Li₃Sr₃Ag [Imm2, #44]
functional: r2SCAN meta-GGA
r.m.s. velocity on the Fermi surface: 4.94 10⁵ m/s
plasma frequency for light polarized along a: 3.13 eV
plasma frequency along the b axis: 3.71 eV
plasma frequency along the c axis: 3.31 eV

Sr₂ZrPt₄Sn₃ [P4̄m2, #115]
functional: r2SCAN meta-GGA
Sr 4d PDOS at EF (states/eV/Sr atom): 0.44
Zr 4d PDOS at EF (states/eV/Zr atom): 1.30
Pt 5d PDOS at EF (states/eV/Pt atom): 0.25
Sn 5s PDOS at EF (states/eV/Sn atom): 0.031
Sn 5p PDOS at EF (states/eV/Sn atom): 0.50

OsOCl₂ [Immm, #71]
functional: r2SCAN+rVV10 shifted to the HSE06 gap
E_onset (direct absorption, α = 10/μm): 1.92 eV
theoretical maximum power conversion efficiency of a 0.5 μm thick solar cell from direct absorption: 24.5 %

WS₂ (tungsten disulphide) [P6̄m2, #187], interstitial hydrogen atom (Hᵢ)
functional: HSE06 hybrid DFT
donor level (1+/0) above Ev: 1.25 eV
donor level (1+/0) below Ec: 0.44 eV
acceptor level (0/1−) above Ev: 1.62 eV
acceptor level (0/1−) below Ec: 0.06 eV

Ta₄Ga₂N [Pbam, #55], (0 1 0) facet
functional: r2SCAN+rVV10
specific surface energy: 2.51 J/m2

BaMo2O5(SeO3)2 [Cmc21]
functional: r2SCAN meta-GGA
frequency of the strongest Raman-active phonon: 969 cm⁻¹
area percentage of the strongest Raman peak: 14
Raman efficiency of the strongest peak: 260 ×10⁻⁹ per cm per sr
spectrally integrated Raman efficiency (all bands): 1800 ×10⁻⁹ per cm per sr
mean ε∞: 3.73

double perovskite Ca₂CrTaO₆
functional: r2SCAN+U
calcium phonon band centre: 211 cm⁻¹
chromium phonon band centre: 322 cm⁻¹
tantalum phonon band centre: 185 cm⁻¹
oxygen phonon band centre: 439 cm⁻¹

Rb5NpS6 [C2/m]
functional: r2SCAN shifted to the HSE06 gap + spin-orbit coupling
calculated absorption onset energy minus bandgap: 0.04 eV
E_onset (direct absorption, α = 10/μm): 2.39 eV
absorption coefficient at 589 nm from direct transitions: 0.35 per μm
theoretical maximum power conversion efficiency of a 0.5 μm thick solar cell from direct absorption: 24.2 %